{"formula": "Ca5Ga6O14", "sg": "Cmc21, #36", "xc": "r²SCAN", "remark": "signs depend on the cell's orientation", "piezoelectric polarisation per unit strain, e15 [C/m²]": -0.03, "piezoelectric polarisation per unit strain, e24 [C/m²]": -0.10, "piezoelectric polarisation per unit strain, e31 [C/m²]": 0.11, "piezoelectric polarisation per unit strain, e32 [C/m²]": -0.09, "piezoelectric polarisation per unit strain, e33 [C/m²]": 0.03}
{"formula": "Na2LiPaS4", "sg": "P2/m, #10", "xc": "r²SCAN", "convex hull distance ΔE_hull [meV/atom]": 23, "cohesive energy of the solid [eV atom⁻¹]": 4.41, "D_calc [g/cm³]": 3.94, "heat of formation with spin-orbit effects included [eV atom⁻¹]": -1.682}
{"formula": "V4O5F7", "sg": "P1", "xc": "r2SCAN+U", "convex hull distance ΔE_hull [meV/atom]": 10, "D_calc [g/cm³]": 3.49}
{"formula": "Ag6GaAl", "sg": "R-3", "xc": "r²SCAN", "average imaginary part of the interband relative permittivity (800–2500 nm)": 55}